When monoclinic Se3Cl2 (P21/c) is calculated with r2SCAN+D3(BJ), the conventional cell volume is 523.6 Å³ and the number of atoms in the cell is 20.
We ran DFT (PBEsol) on tetragonal CaScTaPt2 (I-4m2) and found that its cell volume is 211.5 Å³, its number of atoms in the cell is 10 and its volume per atom is 21.15 Å³.
When orthorhombic CaTh3N4 (Cmmm) is calculated with r2SCAN+rVV10, the volume of the unit cell (Z = 2) is 269.0 Å³.
When trigonal WMoSeTe3 (P3m1) is calculated with rev-vdW-DF2, the volume of the unit cell (6 atoms) is 144.6 Å³.
When half-Heusler ScPtSb (F-43m) is calculated with DFT (PBE), the volume of the unit cell (12 atoms) is 260.4 Å³ and the volume per atom is 21.70 Å³.
We ran r2SCAN+U on triclinic Cu3Ni4O7 (P1) and found that its unit cell volume is 131.2 Å³ and its number of atoms in the cell is 14.
When tetragonal Nb5WMn4 (P4/mmm) is calculated with r2SCAN meta-GGA, the volume of the unit cell (Z = 1) is 148.0 Å³.
We ran DFT (PBE) on tetragonal mercuric fluoride (HgF2) (I4/mcm) and found that its unit cell volume is 178.8 Å³, its number of atoms in the cell is 12 and its volume per atom is 14.90 Å³.
We ran PET-MAD-S 1.6 (machine-learned potential) on wurtzite-derived Mg2PN3 and found that its cell volume is 258.9 Å³, its number of atoms in the cell is 24 and its volume per atom is 10.79 Å³.
We ran SevenNet-l3i5 (machine-learned potential) on hexagonal MnZn2Al6 (P-62c) and found that its cell volume (Z = 2) is 271.9 Å³.
We ran MACE-MPA-0 (machine-learned potential) on Pb2Si (Imm2) and found that its cell volume is 404.9 Å³ and its number of formula units Z is 4.
When trigonal InAl2As3 (P3m1) is calculated with SevenNet-l3i5 (machine-learned potential), the unit cell volume (Z = 1) is 153.7 Å³.
When orthorhombic InAl3P3As (Amm2) is calculated with HSE06 hybrid DFT, the unit cell volume is 357.0 Å³ and the number of atoms in the cell is 16.
When argyrodite Cu8SiS6 is calculated with r2SCAN meta-GGA, the unit cell volume (30 atoms) is 462.3 Å³.
When monoclinic BiSbO2S (P21/c) is calculated with r2SCAN+D4, the unit cell volume (20 atoms) is 389.4 Å³.
When trigonal vanadium disulfide (VS2) (P-3m1) is calculated with PBE+D3(BJ), the unit-cell volume is 47.83 Å³ and the number of atoms in the cell is 3.
When Sr3PdAs4 (Immm) is calculated with r2SCAN+rVV10, the unit cell volume (Z = 2) is 430.1 Å³.
When tetragonal BaSrH4 (P4/mmm) is calculated with DFT-LDA, the unit cell volume is 106.6 Å³, the number of formula units Z is 1 and the volume per atom is 17.77 Å³.
We ran r2SCAN+rVV10 on monoclinic Sr6AuP2N (P21/c) and found that its unit-cell volume (20 atoms) is 585.6 Å³ and its volume per atom is 29.28 Å³.
When NiCu3Al4 (Pmmm) is calculated with DFT (PBEsol), the unit cell volume is 100.5 Å³ and the number of atoms in the cell is 8.
We ran r2SCAN+rVV10 on Ti2Ni2GeSi (R3m) and found that its unit-cell volume (hexagonal axes, 36 atoms) is 517.4 Å³.
We ran PET-OMat-S (machine-learned potential) on tetragonal K2NiO2 (I4/mmm) and found that its unit cell volume is 205.8 Å³ and its number of atoms in the cell is 10.
When tetragonal B2CS (I-42d) is calculated with HSE06 hybrid DFT, the cell volume V (Z = 4) is 139.4 Å³ and the volume per atom is 8.714 Å³.
When rhombohedral Rb2LiAlF6 (R3) is calculated with r2SCAN meta-GGA, the volume of the unit cell (hexagonal axes) is 490.8 Å³ and the number of atoms in the cell is 30.